Task: estimate the Boltzmann equation in r2SCAN+U result for Ni1 O8 Ta2 Zn2 (No. 15).
Answer: share of the lattice thermal conductivity that is tunnelling between modes at 300 K by the Boltzmann equation in r2SCAN+U 11.00 % and mean width of the phonons, as a share of their frequency, at 300 K by the Boltzmann equation in r2SCAN+U 2.30 %

Task: estimate the r2SCAN+D3(BJ) result for alpha-Bi2SeO5 (Aem2) (+5.4% shear strain between [001] and [100]).
Answer: hole mass (harmonic mean over directions) 2.260 m_e, energy relative to the unstrained cell 3.363 meV/atom and shear stress 1.254 GPa

Q: What does r2SCAN+rVV10 give for La1 Mn1 Sb2 (No. 129)?
A: The bulk modulus is 66 GPa.

Task: estimate the DFT-HSE06 result for Ga1 Ni1 Te2 (No. 122).
Answer: calculated least direct gap 0.06 eV

Q: What does DFT-r2SCAN give for At1 Ga1 O6 Ra1 (No. 149)?
A: The hole mass (in the ab plane) is 3.6 m_e and the hole mass (along c) is 2.6 m_e.

Task: estimate the PBEsol+SOC result for In6 Pt1 Sr1 (No. 123).
Answer: electron phonon coupling lambda 0.39, three lowest branches share of lambda 29 %, superconducting temperature 0.11 K, superconducting temperature anisotropic 0.11 K, superconducting temperature by McMillan's formula 0.14 K and superconducting temperature by Allen and Dynes formula 0.14 K

Q: What does DFT-r2SCAN give for Nd1 S3 Yb1 (No. 63) (absolute temperature 300 K)?
A: The median speed (heat carriers along the best direction) is 1.8 km/s and the median lifetime (heat carriers along the best direction) is 8.3 ps.

Q: What does DFT-r2SCAN give for Al9 La3 Pd2 (No. 71)?
A: The colour CIELAB (L*) is 81, the colour CIELAB (a*) is 1, the colour CIELAB (b*) is 2 and the colour CIELAB (C*) is 2.